Computed values

When colquiriite-type LiSrGaF6 (P-31c) is calculated with DFT-PBE, the unit cell volume is 249.3 Å³ and the number of formula units Z is 2. When Sn5Si3 (No. 1) is calculated with revTPSS, the unit cell volume is 203.4 Å³, the number of formula units Z is 1 and the volume per atom is 25.43 Å³. When Ta2Ru3VN6 (No. 187) is calculated with LAK, the unit cell volume (Z = 1) is 130.0 Å³ and the volume per atom is 10.84 Å³. When fcc platinum is calculated with OFR2, the unit cell volume (4 atoms) is 60.40 Å³ and the volume per atom is 15.10 Å³. We ran DFT (r2SCAN) on ordered Sn0.25Ge0.75Te (No. 166) and found that its unit cell volume (hexagonal axes, 24 atoms) is 671.6 Å³. When Ba3Pu2O7 (No. 139) is calculated with DFT (r2SCAN), the unit cell volume (24 atoms) is 429.4 Å³ and the volume per atom is 17.89 Å³. We ran PET-OMat-S (machine-learned potential) on Hf2ZrRu3Co3Al3 (Imm2) and found that its unit cell volume (Z = 2) is 350.1 Å³ and its volume per atom is 14.59 Å³. When TaWTe4 (No. 187) is calculated with rev-vdW-DF2, the unit cell volume (6 atoms) is 157.1 Å³. We ran DFT (r2SCAN) on Zr6ZnGa (No. 200) and found that its unit cell volume is 165.8 Å³ and its number of formula units Z is 1. When Cu2Ni3O8 (No. 12) is calculated with DFT (r2SCAN), the unit cell volume is 264.2 Å³ and the number of atoms in the cell is 26. We ran LAK on ZrVW4 (No. 216) and found that its unit cell volume (24 atoms) is 428.0 Å³. We ran r²SCAN+rVV10 on (NH4)2C8O4F4 (C2/m) and found that its unit cell volume (Z = 2) is 457.1 Å³ and its volume per atom is 8.790 Å³. When BaBPO5 (P3221) is calculated with mBEEF, the unit cell volume is 312.2 Å³, the number of atoms in the cell is 24 and the volume per atom is 13.01 Å³. When GaB5N5P (No. 38) is calculated with PBE+D3(BJ), the unit cell volume (24 atoms) is 254.3 Å³ and the volume per atom is 10.60 Å³. When Au8Sn (I4/mmm) is calculated with DFT (r2SCAN), the unit cell volume (Z = 2) is 326.3 Å³ and the volume per atom is 18.13 Å³. When Cu2SnTe3 (No. 44) is calculated with DFT (r2SCAN), the unit cell volume is 344.6 Å³ and the number of formula units Z is 2.